r²SCAN gives CsCrTe2O8 in P-3 a nearest-neighbour Te–O distance of 1.80 Å, a nearest-neighbour Cr–O distance of 1.97 Å and a nearest-neighbour Cs–O distance of 3.21 Å.